DFT results

Task: estimate the r2SCAN+rVV10 result for CuGaTe2 in R3m.
Answer: entropy of lattice vibrations at 50 K 28.0 J/(mol K), entropy of lattice vibrations at 100 K 68.4 J/(mol K), entropy of lattice vibrations at 200 K 126.8 J/(mol K), entropy of lattice vibrations at 298 K 164.4 J/(mol K), entropy of lattice vibrations at 600 K 232.8 J/(mol K) and entropy of lattice vibrations at 1000 K 283.2 J/(mol K)

Q: What does DFT (r2SCAN) give for YFeSi (yttrium iron silicide) in P4/nmm, No. 129?
A: The entropy of lattice vibrations at 50 K is 5.7 J/(mol K), the entropy of lattice vibrations at 100 K is 24.9 J/(mol K), the entropy of lattice vibrations at 200 K is 61.2 J/(mol K), the entropy of lattice vibrations at 298 K is 87.3 J/(mol K), the entropy of lattice vibrations at 600 K is 137.1 J/(mol K) and the entropy of lattice vibrations at 1000 K is 174.9 J/(mol K).

Q: What does r2SCAN+rVV10 give for (H3O)CdCl3 in Pnma, No. 62?
A: The entropy of lattice vibrations at 50 K is 32.8 J/(mol K), the entropy of lattice vibrations at 100 K is 79.2 J/(mol K), the entropy of lattice vibrations at 200 K is 152.0 J/(mol K), the entropy of lattice vibrations at 298 K is 204.0 J/(mol K), the entropy of lattice vibrations at 600 K is 306.4 J/(mol K) and the entropy of lattice vibrations at 1000 K is 390.4 J/(mol K).

Q: What does DFT (r2SCAN) give for double perovskite Ca2GaNbO6?
A: The entropy of lattice vibrations at 50 K is 7 J/(mol K), the entropy of lattice vibrations at 100 K is 39 J/(mol K), the entropy of lattice vibrations at 200 K is 119 J/(mol K), the entropy of lattice vibrations at 298 K is 189 J/(mol K), the entropy of lattice vibrations at 600 K is 341 J/(mol K) and the entropy of lattice vibrations at 1000 K is 463 J/(mol K).

Q: What does DFT (r2SCAN) give for LiAuS (lithium gold sulfide) in Fddd, No. 70?
A: The entropy of lattice vibrations at 50 K is 20.7 J/(mol K), the entropy of lattice vibrations at 100 K is 43.2 J/(mol K), the entropy of lattice vibrations at 200 K is 79.5 J/(mol K), the entropy of lattice vibrations at 298 K is 105.3 J/(mol K), the entropy of lattice vibrations at 600 K is 155.1 J/(mol K) and the entropy of lattice vibrations at 1000 K is 192.6 J/(mol K).

Task: estimate the r2SCAN+rVV10 result for Ba2Ge2Se5 in Pnma, No. 62.
Answer: entropy of lattice vibrations at 50 K 64.8 J/(mol K), entropy of lattice vibrations at 100 K 161.1 J/(mol K), entropy of lattice vibrations at 200 K 293.4 J/(mol K), entropy of lattice vibrations at 298 K 378.0 J/(mol K), entropy of lattice vibrations at 600 K 531.0 J/(mol K) and entropy of lattice vibrations at 1000 K 645.3 J/(mol K)

Q: What does DFT (r2SCAN) give for natrolite (Na2Al2Si3O10·2H2O)?
A: The entropy of lattice vibrations at 50 K is 23 J/(mol K), the entropy of lattice vibrations at 100 K is 90 J/(mol K), the entropy of lattice vibrations at 200 K is 230 J/(mol K), the entropy of lattice vibrations at 298 K is 352 J/(mol K), the entropy of lattice vibrations at 600 K is 639 J/(mol K) and the entropy of lattice vibrations at 1000 K is 890 J/(mol K).
As measured, it has a standard entropy of 360 J/(mol K) for Na2Al2Si3O10(H2O)2 (natrolite, 298 K).

Task: estimate the r2SCAN+rVV10 result for GaPSe4 in I-4, No. 82.
Answer: entropy of lattice vibrations at 50 K 33.0 J/(mol K), entropy of lattice vibrations at 100 K 82.8 J/(mol K), entropy of lattice vibrations at 200 K 159.0 J/(mol K), entropy of lattice vibrations at 298 K 211.2 J/(mol K), entropy of lattice vibrations at 600 K 310.8 J/(mol K) and entropy of lattice vibrations at 1000 K 386.4 J/(mol K)

Task: estimate the r2SCAN+U result for CoPdPt2O6 (cobalt palladium platinum oxide) in Cmmm, No. 65.
Answer: entropy of lattice vibrations at 50 K 10 J/(mol K), entropy of lattice vibrations at 100 K 42 J/(mol K), entropy of lattice vibrations at 200 K 112 J/(mol K), entropy of lattice vibrations at 298 K 176 J/(mol K), entropy of lattice vibrations at 600 K 321 J/(mol K) and entropy of lattice vibrations at 1000 K 441 J/(mol K)

Task: estimate the DFT (r2SCAN) result for Li8PuO6 (lithium plutonium oxide) in R-3, No. 148.
Answer: entropy of lattice vibrations at 50 K 10 J/(mol K), entropy of lattice vibrations at 100 K 44 J/(mol K), entropy of lattice vibrations at 200 K 144 J/(mol K), entropy of lattice vibrations at 298 K 243 J/(mol K), entropy of lattice vibrations at 600 K 465 J/(mol K) and entropy of lattice vibrations at 1000 K 646 J/(mol K)

Q: What does DFT (r2SCAN) give for RbGd2CuS4 (rubidium gadolinium copper sulfide) in Cmcm, No. 63?
A: The entropy of lattice vibrations at 50 K is 33.6 J/(mol K), the entropy of lattice vibrations at 100 K is 100.0 J/(mol K), the entropy of lattice vibrations at 200 K is 206.4 J/(mol K), the entropy of lattice vibrations at 298 K is 278.4 J/(mol K), the entropy of lattice vibrations at 600 K is 412.8 J/(mol K) and the entropy of lattice vibrations at 1000 K is 513.6 J/(mol K).

Task: estimate the DFT (r2SCAN) result for Mg2PdF8 (magnesium palladium fluoride) in C2/m, No. 12.
Answer: entropy of lattice vibrations at 50 K 13 J/(mol K), entropy of lattice vibrations at 100 K 53 J/(mol K), entropy of lattice vibrations at 200 K 145 J/(mol K), entropy of lattice vibrations at 298 K 226 J/(mol K), entropy of lattice vibrations at 600 K 395 J/(mol K) and entropy of lattice vibrations at 1000 K 530 J/(mol K)

Q: What does r2SCAN+rVV10 give for BiSiTe3 in R-3, No. 148?
A: The entropy of lattice vibrations at 50 K is 45.5 J/(mol K), the entropy of lattice vibrations at 100 K is 100.5 J/(mol K), the entropy of lattice vibrations at 200 K is 172.0 J/(mol K), the entropy of lattice vibrations at 298 K is 218.0 J/(mol K), the entropy of lattice vibrations at 600 K is 302.5 J/(mol K) and the entropy of lattice vibrations at 1000 K is 365.5 J/(mol K).

Task: estimate the r2SCAN+U result for Bi2FePd3O8 (bismuth iron palladium oxide) in P-1, No. 2.
Answer: entropy of lattice vibrations at 50 K 29 J/(mol K), entropy of lattice vibrations at 100 K 90 J/(mol K), entropy of lattice vibrations at 200 K 209 J/(mol K), entropy of lattice vibrations at 298 K 311 J/(mol K), entropy of lattice vibrations at 600 K 525 J/(mol K) and entropy of lattice vibrations at 1000 K 696 J/(mol K)

Q: What does r2SCAN+rVV10 give for Mg2In2Te5 (magnesium indium telluride) in P-3m1, No. 164?
A: The entropy of lattice vibrations at 50 K is 78.3 J/(mol K), the entropy of lattice vibrations at 100 K is 176.4 J/(mol K), the entropy of lattice vibrations at 200 K is 309.6 J/(mol K), the entropy of lattice vibrations at 298 K is 395.1 J/(mol K), the entropy of lattice vibrations at 600 K is 549.0 J/(mol K) and the entropy of lattice vibrations at 1000 K is 662.4 J/(mol K).

Task: estimate the DFT (r2SCAN) result for Na3AlAs2 (sodium aluminum arsenide) in Ibam, No. 72.
Answer: entropy of lattice vibrations at 50 K 25.2 J/(mol K), entropy of lattice vibrations at 100 K 75.6 J/(mol K), entropy of lattice vibrations at 200 K 156.0 J/(mol K), entropy of lattice vibrations at 298 K 210.6 J/(mol K), entropy of lattice vibrations at 600 K 312.0 J/(mol K) and entropy of lattice vibrations at 1000 K 387.6 J/(mol K)